Computed values

PET-OMAD-S (machine-learned potential) gives ScTiRh (P4/nmm) a cell volume of 102.1 Å³ and a number of formula units Z of 2.

MACE-MPA-0 (machine-learned potential) predicts that LaCo3Pd2 (Cmmm) has a cell volume (12 atoms) of 200.5 Å³ and a volume per atom of 16.71 Å³.

DFT-HSE06 predicts that ordered Rb0.5K0.5TlBrCl (P2/m) has a cell volume (8 atoms) of 297.0 Å³.

r2SCAN+D3(BJ) gives C12H14Cl4N4O2Pt (P-1) a cell volume of 403.5 Å³ and a number of atoms in the cell of 37.